trigonal InGa5Sb6 (space group No. 157) by PET-OMAD-S (machine-learned potential) -> unit cell volume 353.5 Å³, number of formula units Z 1, volume per atom 29.46 Å³
D03 Fe3Ga by PBEsol -> cell volume (16 atoms) 181.9 Å³
triclinic ordered CuAlSeTe0.5S0.5 (space group No. 1) by PET-OMAD-S (machine-learned potential) -> conventional cell volume 173.5 Å³, number of atoms in the cell 8
V2ZnC MAX phase by r2SCAN -> volume of the unit cell 94.32 Å³, number of formula units Z 2
monoclinic In2GaPAs2 (space group No. 8) by SevenNet-l3i5 (machine-learned potential) -> volume of the conventional unit cell 318.6 Å³, number of atoms in the cell 12, volume per atom 26.55 Å³
chalcopyrite ZnGeP2 (space group I-42d) by r2SCAN -> volume of the unit cell (Z = 4) 318.4 Å³, volume per atom 19.90 Å³
hexagonal Mg2SeS (space group No. 194) by r2SCAN -> volume of the unit cell 151.5 Å³, number of formula units Z 2
trigonal Tl9SbAs2S9 (space group No. 156) by PBE -> volume of the conventional unit cell 623.3 Å³, number of atoms in the cell 21
tetragonal Sr2Y2CP2 (space group No. 129) by r2SCAN+rVV10 -> unit cell volume (Z = 4) 793.8 Å³
tetragonal Cd3BeN2O (space group No. 123) by PBEsol -> unit cell volume (Z = 1) 90.47 Å³
Hf2Zr3TiN6 (space group P-62m) by r2SCAN -> unit cell volume (12 atoms) 138.2 Å³, volume per atom 11.51 Å³
rhombohedral NaBiHf2O6 (space group No. 146) by HSE06 -> conventional cell volume (hexagonal axes) 404.1 Å³, number of atoms in the cell 30
rhombohedral Ru3Co2Al5 (space group No. 166) by PET-OMat-S (machine-learned potential) -> conventional cell volume (hexagonal axes) 385.5 Å³, number of formula units Z 3, volume per atom 12.85 Å³
Ge3Sb2Se3Te3 (space group Cm) by PBEsol -> conventional cell volume (22 atoms) 595.0 Å³, volume per atom 27.05 Å³
orthorhombic Co4IrPtCu4Al6 (space group No. 42) by PBEsol -> unit cell volume (Z = 4) 775.9 Å³, volume per atom 12.12 Å³
monoclinic ordered Tl2S0.5Se0.5 (space group No. 12) by r2SCAN -> conventional cell volume (12 atoms) 390.8 Å³, volume per atom 32.57 Å³